Computed values

Compound	Symmetry	Theory	Thermal expansion at 300 K (a) [ppm/K]	Thermal expansion at 300 K (b) [ppm/K]	Thermal expansion at 300 K (c) [ppm/K]
GdAlO3 perovskite	Pnma, orthorhombic	r²SCAN	2.1	8.9	8.9